r2SCAN+rVV10 gives V2RbAs2 (No. 139) a ρ of 4.78 g/cc, a cohesion energy of 3.92 eV per atom and a DOS at the Fermi level of 0.356 per eV per atom.
r2SCAN+rVV10 predicts that bismuth oxyselenide (Bi2O2Se) (No. 12) has a ρ of 8.75 g/cc, an energy above the convex hull of competing phases of 87 meV per atom and a cohesion energy of 3.73 eV per atom.